* Ag2Hg2GeO5 in C2: r²SCAN+rVV10 magnetic moment 0.00 μB/formula unit
* Mn2SiN3 in Cmc2_1: r2SCAN total spin moment 0.00 μB/formula unit